Simulation summary

| crystal | symmetry | method | remark | result |
|---|---|---|---|---|
| tetragonal RuMnNbTa | P4mm | r²SCAN | - | second-order elastic constant C11 434 GPa; second-order elastic constant C12 155 GPa; second-order elastic constant C13 174 GPa; second-order elastic constant C33 401 GPa; second-order elastic constant C44 85.7 GPa; second-order elastic constant C66 89.4 GPa |
| tetragonal RuMnCaAs2 | I-4m2 | r²SCAN | - | second-order elastic constant C11 146 GPa; second-order elastic constant C12 58.5 GPa; second-order elastic constant C13 56.9 GPa; second-order elastic constant C33 71.2 GPa; second-order elastic constant C44 20.5 GPa; second-order elastic constant C66 50.1 GPa |
| tetragonal Au2SrSi2 | I4/mmm | r²SCAN | - | second-order elastic constant C11 156 GPa; second-order elastic constant C12 42.2 GPa; second-order elastic constant C13 77.1 GPa; second-order elastic constant C33 165 GPa; second-order elastic constant C44 56.0 GPa; second-order elastic constant C66 28.2 GPa |
| tetragonal Ag4Sr2Sb3As | P-4m2 | r2SCAN+rVV10 | - | second-order elastic constant C11 83.2 GPa; second-order elastic constant C12 53.1 GPa; second-order elastic constant C13 51.7 GPa; second-order elastic constant C33 101 GPa; second-order elastic constant C44 18.2 GPa; second-order elastic constant C66 19.1 GPa |
| MgCdSeS | R3m | r2SCAN+rVV10 | - | second-order elastic constant C11 84.1 GPa; second-order elastic constant C12 43.9 GPa; second-order elastic constant C13 38.9 GPa; second-order elastic constant C33 91.4 GPa; second-order elastic constant C44 14.4 GPa; second-order elastic constant C14 -7.6 GPa |
| monoclinic WInSrBaO6 | C2/c | r2SCAN+U | - | second-order elastic constant C44 58.4 GPa; second-order elastic constant C55 70.3 GPa; second-order elastic constant C66 61.0 GPa; second-order elastic constant C15 -4.9 GPa; second-order elastic constant C25 2.3 GPa; second-order elastic constant C35 1.7 GPa |
| tetragonal Pt7MgSr2P3 | I-4m2 | r²SCAN | - | second-order elastic constant C11 215 GPa; second-order elastic constant C12 98.5 GPa; second-order elastic constant C13 123 GPa; second-order elastic constant C33 229 GPa; second-order elastic constant C44 69.7 GPa; second-order elastic constant C66 46.9 GPa |
| GaAlCl4 | Pnna | r2SCAN+rVV10 | - | second-order elastic constant C44 3.6 GPa; second-order elastic constant C55 5.8 GPa; second-order elastic constant C66 10.5 GPa |
| monoclinic Zn2NiY2 | C2/m | r²SCAN | - | second-order elastic constant C46 13.2 GPa |
| monoclinic InBiTe3 | P21/m | r2SCAN+rVV10 | elastically unstable | second-order elastic constant C46 2.3 GPa |
| monoclinic MgSb4Se7 | C2/m | r2SCAN+rVV10 | - | second-order elastic constant C44 9.6 GPa; second-order elastic constant C55 14.6 GPa; second-order elastic constant C66 38.2 GPa; second-order elastic constant C15 -0.3 GPa; second-order elastic constant C25 0.8 GPa; second-order elastic constant C35 1.1 GPa |
| monoclinic Pt2PdNi2Fe2 | C2/m | r²SCAN | - | second-order elastic constant C44 107 GPa; second-order elastic constant C55 64.1 GPa; second-order elastic constant C66 82.5 GPa; second-order elastic constant C15 -30.8 GPa; second-order elastic constant C25 -6.7 GPa; second-order elastic constant C35 14.8 GPa |
| monoclinic VMn2Sr3O9 | P2/c | r2SCAN+U | - | second-order elastic constant C44 92.4 GPa; second-order elastic constant C55 92.8 GPa; second-order elastic constant C66 65.0 GPa; second-order elastic constant C15 12.3 GPa; second-order elastic constant C25 28.0 GPa; second-order elastic constant C35 -6.5 GPa |
| monoclinic TaTi2Sc3N6 | C2/m | r²SCAN | - | second-order elastic constant C11 506 GPa; second-order elastic constant C12 133 GPa; second-order elastic constant C13 142 GPa; second-order elastic constant C22 507 GPa; second-order elastic constant C23 144 GPa; second-order elastic constant C33 503 GPa |
| tetragonal MgFeSe2O8 | I-4m2 | r2SCAN+U and HSE06 | - | second-order elastic constant C11 136 GPa; second-order elastic constant C12 35.3 GPa; second-order elastic constant C13 82.1 GPa; second-order elastic constant C33 260 GPa; second-order elastic constant C44 27.5 GPa; second-order elastic constant C66 19.4 GPa |
| tetragonal Ga2PtIrBa | P4/nmm | r²SCAN | - | second-order elastic constant C11 151 GPa; second-order elastic constant C12 68.2 GPa; second-order elastic constant C13 71.9 GPa; second-order elastic constant C33 119 GPa; second-order elastic constant C44 40.0 GPa; second-order elastic constant C66 34.0 GPa |
| monoclinic PrLiO2 | P21/c | r²SCAN | - | second-order elastic constant C46 2.6 GPa |
| monoclinic VNa3F6 | P21/c | r2SCAN+U | - | second-order elastic constant C11 84.6 GPa; second-order elastic constant C12 40.2 GPa; second-order elastic constant C13 29.4 GPa; second-order elastic constant C22 105 GPa; second-order elastic constant C23 32.1 GPa; second-order elastic constant C33 86.9 GPa |
| tetragonal ScY4S5 | I4/mmm | r²SCAN | - | second-order elastic constant C11 164 GPa; second-order elastic constant C12 106 GPa; second-order elastic constant C13 29.5 GPa; second-order elastic constant C33 245 GPa; second-order elastic constant C44 28.4 GPa; second-order elastic constant C66 106 GPa |
| quadruple perovskite Cr4Mn3LaO12 | - | r2SCAN+U | - | second-order elastic constant C11 396 GPa; second-order elastic constant C12 129 GPa; second-order elastic constant C44 102 GPa |
| Ge-fresnoite (TiBa2Ge2O8) | P4bm | r²SCAN | - | second-order elastic constant C11 155 GPa; second-order elastic constant C12 91.9 GPa; second-order elastic constant C13 43.5 GPa; second-order elastic constant C33 89.3 GPa; second-order elastic constant C44 -0.4 GPa; second-order elastic constant C66 54.8 GPa |
| monoclinic Ta3Te4S2 | C2/m | r2SCAN+rVV10 | - | second-order elastic constant C46 16.8 GPa |
| monoclinic Ga3Cu3Te4Se2 | Cc | r2SCAN+rVV10 | - | second-order elastic constant C46 10.0 GPa |
| monoclinic CsMgCl3·6H2O | C2/c | r²SCAN | - | second-order elastic constant C46 0.2 GPa |